Calculations on SrCuNb2O6F [I-4m2] with DFT-HSE06 yield a theoretical band gap of 1.3 eV.